| formula | space group | system | method | remark | result | expt. |
|---|---|---|---|---|---|---|
| Bi2DyLi3S6 | C2/m | - | HSE06 | 4f levels left out | calculated bandgap energy 2.61 eV | - |
| Pb3Li2Na | P6/mmm | - | Meep, on r²SCAN | - | extinction ratio of the wire grid at 248 nm 16.4 dB; transmittance of the wire-grid polariser at a wavelength of 248 nm 43 % | - |
| zinc-blende GaAs | F-43m | B on Ga's site next to Ga on As's site | r2SCAN | B_Ga–Ga_As(-2) can rearrange into a lower defect; B_Ga–Ga_As can rearrange into a lower defect | pairing energy for B_Ga⁰ + Ga_As²⁻ -> (B_Ga–Ga_As)²⁻ (> 0 is attractive) 0.37 eV | - |
| hexagonal calcium monoaluminate | - | - | r2SCAN | - | rms vibrational amplitude of calcium in the c direction at 298 K 0.092 Å; u_rms of Ca perpendicular to c at 298 K 0.098 Å; rms vibrational amplitude of aluminum in the c direction at 298 K 0.079 Å; u_rms of Al perpendicular to c at 298 K 0.071 Å; rms vibrational amplitude of oxygen in the c direction at 298 K 0.105 Å; u_rms of O perpendicular to c at 298 K 0.093 Å | - |
| KCu3Mg2Ru2O12 | Pn-3 | - | r²SCAN+U | - | energy gain of noncollinear order over the lowest collinear state 0.0 meV per magnetic atom; stabilisation energy of non-collinear magnetic order at fixed crystal structure 0.0 meV per magnetic atom; stabilisation energy of non-coplanar magnetic order with respect to the lowest-energy planar or collinear order 0.0 meV per magnetic atom; energy lowering from the trial's own spin structure to the most stable one found, whether collinear or non-collinear 0.0 meV per magnetic atom; net magnetisation per magnetic atom with non-collinear spins allowed 0.00 μ_B; magnetisation with non-collinear order allowed 0.00 T | - |
| AuCeI5 | C2/c | - | r²SCAN+rVV10 | - | cell volume per atom 41.8 Å3/atom | - |
| In4AuPtY2 | Amm2 | - | r2SCAN | - | energy width ΔE of the hyperbolic window 0.00 eV; average interband contribution to Im(ε) in the 800–2500 nm range 27 | - |
| β-lithium vanadyl arsenate | - | - | r²SCAN+U | - | nearest-neighbour bond length d(V–O) 1.64 Å; nearest-neighbour bond length d(As–O) 1.67 Å; nearest-neighbour bond length d(Li–O) 2.01 Å | - |
| RhTa | P4/mmm | fixed TaPt cell | BEEF-vdW | without LO-TO splitting | highest optical phonon frequency at Γ 168 1/cm | - |
| NiMoB2 | P21/m | - | r2SCAN | - | volume-normalized absorption cross section of a small nanosphere in water (400–700 nm) 11 μm²/μm³; volume-normalized absorption cross section of a small nanosphere in water (700–1350 nm) 4.0 μm²/μm³ | - |
| SnBSe3 | P1 | 300 K | r²SCAN+rVV10 | - | 50% quantile of the κL-weighted phonon frequency distribution for a 100 nm grain size 30 1/cm; 90% quantile of the κL-weighted phonon frequency distribution for a 100 nm grain size 141 1/cm | - |
| IrTlCs2Br6 | Fm-3m | - | r²SCAN+rVV10 | - | energy above hull (E_hull) 14 meV/atom; energy of cohesion 3.22 eV per atom; density 5.56 g/cc; SOC-corrected formation energy -1.165 eV per atom | - |
| Ba4PdPtCl2 | P2/m | - | r²SCAN+rVV10 | - | N(EF) including spin-orbit coupling 0.64 per eV per atom | - |
| Ga2Ba2SiO7 | P21 | p-type carriers | r²SCAN+SOC | The holes are so heavy that they may hop rather than move in bands, which the calculation assumes | (S²σ/τ)_max at T = 300 K 7.1 ×10¹⁰ W/(m K² s); (S²σ/τ)_max at T = 600 K 6.4 ×10¹⁰ W/(m K² s); (S²σ/τ)_max at T = 900 K 5.4 ×10¹⁰ W/(m K² s) | - |
| AgYSrSe2S | Cmcm | p-type carriers | HSE06+SOC | - | S (600 K, doping 1e+18 cm⁻³) 596 μV/K; S (600 K, doping 1e+19 cm⁻³) 400 μV/K; S (600 K, doping 1e+20 cm⁻³) 216 μV/K; S (600 K, doping 1e+21 cm⁻³) 88 μV/K | - |
| La2Co14B | P42/mnm | - | r2SCAN | - | mean net atomic charge of La from Bader analysis 1.36 e; mean net atomic charge of Co from Bader analysis -0.15 e; mean net atomic charge of B from Bader analysis -0.61 e | - |
| RhCrTi2 | P4/mmm | - | r2SCAN | - | Drude plasma energy ħΩ_p 4.20 eV; Fermi velocity vF (rms) 4.20 ×10⁵ m/s; ρ·λ 12.7 ×10⁻¹⁶ Ω m²; smallest principal plasma frequency 4.10 eV; ħω_p (max) 4.39 eV; figure of merit ρλ along the optimal transport axis 10.8 ×10⁻¹⁶ Ω m² | - |
| BaTeS2 | Imm2 | - | r²SCAN+rVV10 and r²SCAN | - | maximum thin-film energy harvesting figure of merit 4.4 GPa | - |
| Ta4C2PS | P-6m2 | - | r2SCAN | - | elastic stiffness constant C11 365 GPa; elastic stiffness constant C12 118 GPa; elastic stiffness constant C13 179 GPa; elastic stiffness constant C33 389 GPa; elastic stiffness constant C44 139 GPa | - |
| Co2CaGe2 | I4/mmm | (103) facet, top layer Co, then Ge | r2SCAN | - | azimuthally averaged tensile surface stress -0.6 N/m | - |
| RbYbCoO3 | Cmcm | - | r²SCAN+U | - | maximum spin moment within an atomic sphere 2.38 μ_B; energy difference E_non-AM − EAM between the most stable non-altermagnetic and altermagnetic orders -4.0 meV per magnetic atom | - |
| Ir9La2B6 | P6/mmm | - | r2SCAN | - | number of 5d electrons per lanthanum atom in filled states 2.0; lanthanum 5d band centre (filled states only, Fermi level at zero) -3.38 eV; number of 4f electrons per lanthanum atom in filled states 0.2; lanthanum 4f band centre (filled states only, Fermi level at zero) -2.29 eV; number of 5d electrons per iridium atom in filled states 7.8; iridium 5d band centre (filled states only, Fermi level at zero) -3.54 eV | - |
| AlZn2AgSe4 | I-42m | Al antisite on the Zn site (Al_Zn), under the most favorable growth conditions for the defect | r²SCAN with HSE06 band edges | - | defect formation energy of the +1 charge state for EF at the valence band edge -0.85 eV; defect formation energy of the 0 charge state for EF at the valence band edge 1.34 eV | - |
| hexagonal MoS2(0001)/hexagonal MoTe2(0001) | - | - | r²SCAN+rVV10 with HSE06 band edges | - | Ev(MoS2) - Ev(MoTe2) -0.32 eV; Ec(MoS2) - Ec(MoTe2) -0.08 eV | the interface of MoTe2 with MoS2: valence band offset = 0.9 eV (in size, atomically thin van der Waals heterostructure, XPS and UV-Vis absorption), conduction band offset = 0.46 eV (in size, atomically thin van der Waals heterostructure, XPS and UV-Vis absorption) |
| HfCrP | Pnma | - | r²SCAN+SOC | - | orbital magnetic moment of hafnium with spins along c -0.009 μ_B; hafnium orbital moment m_orb for S ∥ a -0.005 μ_B | - |
| Cr2CAs | R-3m | - | r2SCAN | - | antiferromagnetic transition temperature 923 K; molecular-field ordering temperature 1180 K; bandwidth of the spin-wave dispersion 427 meV; spin-wave velocity along the fastest direction 47 km/s | - |
| wurtzite-derived Mg2PN3 | - | Sb-for-Mg substitution (Sb_Mg), 12.5% Sb doping | r²SCAN+D3(BJ)-ATM | - | total spin moment ms of the cell 1 μ_B; highest spin magnetic moment among all atomic sites 0.170 μ_B | - |
| NiTaS5 | Cmcm | - | r²SCAN+rVV10 | - | size of the Ta NMR quadrupolar coupling CQ 380 MHz; highest pure quadrupole resonance frequency of tantalum 79.9 MHz | - |
| SnZn8Mg3 | P3m1 | - | r2SCAN | - | Fermi-level DOS projected onto Zn 3d orbitals (per eV per Zn atom) 0.007; Fermi-level DOS projected onto Sn 5s orbitals (per eV per Sn atom) 0.057; Fermi-level DOS projected onto Sn 5p orbitals (per eV per Sn atom) 0.31 | - |
| GaBaRbF6 | P-31c | - | r2SCAN | - | non-SOC r2SCAN band gap 6.72 eV | - |
| PdNa2RbO2 | Pnnm | - | HSE06 | - | calculated lowest direct bandgap 1.88 eV | - |
| Au6SrGe3 | R3 | - | r2SCAN | - | interband ε2 at 0.5 eV 86; interband ε2 at 0.75 eV 44; interband ε2 at 1 eV 37; interband ε2 at 1.25 eV 30; interband ε2 at 1.5 eV 25; interband ε2 at 2 eV 24 | - |